- tetragonal AgZnAuSiTe4 (I-4, no. 82): r²SCAN magnetic moment 0.00 μB/formula unit
- HfTi5Cr2N8 (I4/mmm): SCAN (remark: not the ground state) net moment 1.00 μB/formula unit
- OF2 (Pnma): rev-vdW-DF2 total spin moment 0.00 μB/formula unit
- MnRhZn2 (P4/mmm): r2SCAN-L (remark: another spin order may be lower) total magnetic moment 4.06 μB per formula unit
- hexagonal TiAlB4 (P6/mmm, no. 191): r²SCAN total magnetic moment per formula unit 0.00 μ_B
- orthorhombic Ba3AgCu2S3F3 (Pmmn, no. 59): r²SCAN magnetic moment 0.00 μB per formula unit
- orthorhombic Mn2SeSO8 (Amm2, no. 38): LDA (remark: another spin order may be lower) total magnetic moment per formula unit 10.00 μ_B
- rhombohedral TlBiF6 (R-3, no. 148): GGA-PBE magnetic moment 0.00 μB per formula unit
- Ba2Si3O8 (P21/c): HSE06 magnetic moment 0.00 μB/formula unit
- orthorhombic TiVO4 (Pmn2_1, no. 31): GGA-PBEsol total magnetic moment per formula unit 1.00 μ_B
- monoclinic Ac3SnSe3 (C2, no. 5): r2SCAN+rVV10 total spin moment 0.00 μB/formula unit
- monoclinic Zr4WC5 (C2/m, no. 12): r²SCAN total spin moment per formula unit 0.00 μB